First-principles data

PBE gives HoFe4C4 in P42/nmc a cell volume V (18 atoms) of 162.5 Å³.
r²SCANh predicts that Na₂MgPdH₄ in P4/mmm has a volume of the unit cell of 100.2 Å³, a number of formula units Z of 1 and a volume per atom of 12.52 Å³.
GFN1-xTB (tight binding) gives TiSi3C4 in P3m1 a cell volume (8 atoms) of 90.56 Å³ and a volume per atom of 11.32 Å³.
HSE06 predicts that Ta₃NbRh₄ in I4/mmm has a unit cell volume of 247.7 Å³, a number of formula units Z of 2 and a volume per atom of 15.48 Å³.
r²SCAN+rVV10 gives PdGaS₃ in Pnma a unit cell volume of 813.6 Å³ and a number of atoms in the cell of 40.
r²SCAN+rVV10 gives Ti2S2SeTe in P3m1 a unit cell volume of 131.2 Å³ and a number of formula units Z of 1.
MACE-MPA-0+D3(BJ) (machine-learned potential) predicts that rock salt CaSe in Fm-3m has a cell volume of 204.5 Å³ and a number of formula units Z of 4.
r2SCAN gives HfTi₂SiC₄ in P3m1 a volume of the unit cell of 104.3 Å³ and a number of atoms in the cell of 8.
PET-OMAD-S (machine-learned potential) gives SnSi₂Ge₃ in P3m1 a unit cell volume of 141.0 Å³, a number of formula units Z of 1 and a volume per atom of 23.50 Å³.
SevenNet-l3i5 (machine-learned potential) gives NbTaMo7 in Fmm2 a conventional cell volume (36 atoms) of 589.4 Å³.
r²SCAN+rVV10 predicts that Co6HfTi2Si6 in Fmmm has a volume of the unit cell of 759.4 Å³ and a number of atoms in the cell of 60.
OFR2 gives PtAg3 in I4/mmm a unit cell volume of 130.0 Å³ and a number of formula units Z of 2.
PBEsol gives Sb3Te4 in P63/m a volume of the conventional unit cell (14 atoms) of 445.4 Å³.
PBEsol gives Ba₂NiCu in R3m a unit cell volume (hexagonal axes, 12 atoms) of 385.2 Å³.
r²SCAN+rVV10 gives CaCd₇Te₈ in F-43m a unit cell volume of 2284 Å³ and a number of formula units Z of 4.
SevenNet-0 (machine-learned potential) predicts that Zr3NbTi2Ge4 in Amm2 has a unit-cell volume of 366.9 Å³ and a number of atoms in the cell of 20.
r2SCAN gives Sr₄CaMn₂O₆S₂ in P-4m2 a cell volume V (15 atoms) of 251.7 Å³.
r2SCAN predicts that Sn in P6₃/mmc has a unit cell volume of 282.7 Å³ and a number of atoms in the cell of 8.
PBEsol predicts that ordered Sn₀.₅Ge₀.₅O₂ in P2₁/c has a volume of the unit cell of 129.0 Å³, a number of atoms in the cell of 12 and a volume per atom of 10.75 Å³.
PET-MAD-S 1.6 (machine-learned potential) predicts that Zn₃Ag in Imm2 has a cell volume of 119.5 Å³ and a number of formula units Z of 2.
vdW-DF-C09 predicts that GaAl₂B₃N₆ in Cm has a cell volume V (24 atoms) of 215.2 Å³.
r2SCAN predicts that SnPO₃F in R3 has a volume of the conventional unit cell (hexagonal axes) of 318.6 Å³ and a number of formula units Z of 3.
PBEsol predicts that Pt₂GaSb in Pmn2₁ has a conventional cell volume (8 atoms) of 141.5 Å³ and a volume per atom of 17.69 Å³.
r2SCAN gives ZnCdSSe in Pm a cell volume V of 191.7 Å³ and a number of atoms in the cell of 8.
PET-MAD-S 1.6 (machine-learned potential) gives Y₉ZnGa₂ in Cmmm a unit-cell volume (Z = 2) of 678.3 Å³.
PBEsol gives NaBeSb in P6₃/mmc a cell volume (6 atoms) of 136.4 Å³.
MACE-MPA-0 (machine-learned potential) gives PtNi₃ in P2/m a unit cell volume (Z = 1) of 50.08 Å³.
PBEsol gives TiC in P63/mmc a cell volume V of 47.27 Å³ and a number of atoms in the cell of 4.
BLYP gives LiAlC₂O₆ in R-3 a unit-cell volume (hexagonal axes, Z = 3) of 278.7 Å³ and a volume per atom of 9.291 Å³.
PBEsol predicts that InS in P4₁2₁2 has a cell volume V of 518.9 Å³ and a number of atoms in the cell of 16.
HSE06 predicts that Ti₆Ga₂BC in Fm-3m has a cell volume (40 atoms) of 580.9 Å³ and a volume per atom of 14.52 Å³.
r2SCAN gives ZrCrAl in Cmcm a volume of the unit cell of 421.0 Å³, a number of formula units Z of 8 and a volume per atom of 17.54 Å³.